compound  symmetry  method  ε_∞ (scissor-corrected to the HSE06 gap)  static dielectric constant with the band gap corrected to the HSE06 value
chalcopyrite AlAgS2  I-42d  PBEsol, with the gap widened to HSE06's  5.1  7.6